DFT results

Q: What does DFT (r2SCAN) give for tetragonal GeSi2O6 in P4/mmm, No. 123?
A: The volume of the unit cell is 1772 Å³ and the number of atoms in the cell is 72.

Q: What does hybrid DFT (HSE06) give for Ba3LaO4 in C2/m?
A: The volume of the unit cell is 316.7 Å³ and the number of atoms in the cell is 16.

Q: What does SevenNet-0 (machine-learned potential) give for rock-salt YbSe in Fm-3m?
A: The volume of the unit cell (Z = 4) is 207.2 Å³ and the volume per atom is 25.89 Å³.

Q: What does DFT-PBEsol give for orthorhombic ZrTa5NiGe2 in Amm2, No. 38?
A: The volume of the unit cell (Z = 2) is 299.5 Å³.

Q: What does DFT (r2SCAN) give for hexagonal MgMn6Ge6 in P6/mmm, No. 191?
A: The volume of the unit cell (13 atoms) is 185.8 Å³.

Task: estimate the hybrid DFT (HSE06) result for cubic Mg3Er in Fm-3m, No. 225 (remark: doubtful).
Answer: volume of the unit cell (Z = 4) 387.7 Å³

Task: estimate the r2SCAN+D3(BJ) result for orthorhombic BS (boron monosulfide) in Fmm2, No. 42.
Answer: volume of the unit cell (Z = 8) 218.8 Å³ and volume per atom 13.68 Å³

Task: estimate the r2SCAN+U result for monoclinic CsCr2F6 in C2, No. 5.
Answer: volume of the unit cell (36 atoms) 656.3 Å³ and volume per atom 18.23 Å³

Q: What does r2SCAN+rVV10 give for rhombohedral Y2FeAl3 in R-3m, No. 166?
A: The volume of the unit cell (hexagonal axes) is 346.6 Å³ and the number of atoms in the cell is 18.

Task: estimate the LAK result for cubic Ru5Pt3Al8 in Pm-3m, No. 221.
Answer: volume of the unit cell 219.9 Å³ and number of formula units Z 1

Task: estimate the r2SCAN+rVV10 result for tetragonal ScTaGe in P4/nmm, No. 129.
Answer: volume of the unit cell 112.7 Å³ and number of formula units Z 2

Task: estimate the vdW-DF-cx result for hexagonal close-packed ruthenium metal.
Answer: volume of the unit cell (2 atoms) 26.94 Å³

Q: What does WC give for hexagonal K4Na2AsBi in P-6m2, No. 187?
A: The volume of the unit cell (Z = 1) is 283.5 Å³ and the volume per atom is 35.44 Å³.

Task: estimate the r2SCAN+U result for triclinic FeWO4 (iron(II) tungstate) in P-1, No. 2.
Answer: volume of the unit cell (Z = 2) 135.4 Å³

Task: estimate the vdW-DF-cx result for orthorhombic CsGdZnTe3 in Cmcm, No. 63.
Answer: volume of the unit cell 846.7 Å³ and number of formula units Z 4

Q: What does DFT (r2SCAN) give for tetragonal CeTh in P4/nmm, No. 129?
A: The volume of the unit cell is 120.4 Å³, the number of formula units Z is 2 and the volume per atom is 30.09 Å³.

Task: estimate the DFT (r2SCAN) result for triclinic CaPd2O5 in P-1, No. 2.
Answer: volume of the unit cell 206.2 Å³ and number of atoms in the cell 16

Task: estimate the DFT (r2SCAN) result for cubic Ca12Ag6Sn in Im-3, No. 204.
Answer: volume of the unit cell (38 atoms) 1153 Å³ and volume per atom 30.33 Å³

Task: estimate the DFT (r2SCAN) result for monoclinic LiY2IrO6 in P2_1/c, No. 14.
Answer: volume of the unit cell (Z = 2) 226.0 Å³

Q: What does DFT (r2SCAN) give for monoclinic AgRhF5 in C2/c, No. 15?
A: The volume of the unit cell (28 atoms) is 403.8 Å³ and the volume per atom is 14.42 Å³.

Task: estimate the DFT-PBEsol result for hexagonal Nb2CrN3 in P-6m2, No. 187.
Answer: volume of the unit cell 116.5 Å³ and number of formula units Z 2

Q: What does DFT (r2SCAN) give for cubic Bi3Al5S12 in Ia-3d, No. 230?
A: The volume of the unit cell is 3406 Å³ and the number of formula units Z is 8.

Q: What does DFT (r2SCAN) give for Rb2Pt3Se4 in Fmmm?
A: The volume of the unit cell (36 atoms) is 1004 Å³.

Task: estimate the DFT (r2SCAN) result for rhombohedral Sr2CuAl in R3m, No. 160.
Answer: volume of the unit cell (hexagonal axes) 414.9 Å³ and number of formula units Z 3